Calculated properties

Calculations on InGaAsP in I212121 with r2SCAN meta-GGA yield a magnetic moment of 0.00 μB/atom. Calculations on Mg14NiO16Zn in No. 123 with r²SCAN+U yield a magnetic moment of 0.00 μB/atom. Calculations on CaGe4Mn4Y in No. 123 with r2SCAN meta-GGA yield a magnetic moment of 0.00 μB/atom. Calculations on La2O6RhYb in No. 14 with r2SCAN meta-GGA yield a magnetic moment of 0.10 μB/atom. With HSE06 hybrid DFT, we obtain for SeTeZr in No. 156 a magnetic moment of 0.00 μB/atom. With r2SCAN meta-GGA, we obtain for O6PtPuRa2 in No. 225 a magnetic moment of 0.00 μB/atom. With r²SCAN+rVV10, we obtain for Ag2K2Te4U in No. 12 a magnetic moment of 0.00 μB/atom. Calculations on F6GeK in No. 166 with r2SCAN meta-GGA yield a magnetic moment of 0.12 μB/atom. Calculations on Cu8Ga7SbO16 in P1 with r2SCAN meta-GGA yield a magnetic moment of 0.00 μB/atom. Calculations on H7MnNa3 in No. 42 with r2SCAN meta-GGA yield a magnetic moment of 0.00 μB/atom. Calculations on MnRb2S3 in No. 64 with r²SCAN+rVV10 yield a magnetic moment of 0.50 μB/atom. Calculations on K17Na12 in I-43m with r2SCAN meta-GGA yield a magnetic moment of 0.00 μB/atom. Calculations on AgFeZn2 in No. 166 with r2SCAN meta-GGA yield a magnetic moment of 0.00 μB/atom. Calculations on Rb3Ag2RhCl9 in P-3m1 with r²SCAN+rVV10 yield a magnetic moment of 0.00 μB/atom. Calculations on CaGeO6SrTi in No. 7 with r2SCAN meta-GGA yield a magnetic moment of 0.00 μB/atom. With r2SCAN meta-GGA, we obtain for AgGe2MgO6 in No. 15 a magnetic moment of 0.00 μB/atom. With r2SCAN meta-GGA, we obtain for Dy3GaNiSe7 in No. 173 (remark: 4f moments left out) a magnetic moment of 0.00 μB/atom. With r²SCAN+U, we obtain for F11LiOV4 in No. 1 a magnetic moment of 0.47 μB/atom. Calculations on Ti4Pd in I4/mmm with r2SCAN meta-GGA yield a magnetic moment of 0.00 μB/atom. Calculations on Rb4LiNp3S8 in R-3m with r²SCAN+rVV10 yield a magnetic moment of 0.62 μB/atom. With r2SCAN meta-GGA, we obtain for CuFe2Ni6 in No. 12 a magnetic moment of 1.11 μB/atom. With r2SCAN meta-GGA, we obtain for LaY2Ni6 in P6/mmm a magnetic moment of 0.00 μB/atom. With DFT-LDA, we obtain for Co4FeMn in No. 191 (+2.4% uniaxial strain along [0001], other dimensions held) (remark: doubtful) a magnetic moment of 0.60 μB/atom. Calculations on CoLaSi3 in No. 12 with r2SCAN meta-GGA yield a magnetic moment of 0.00 μB/atom.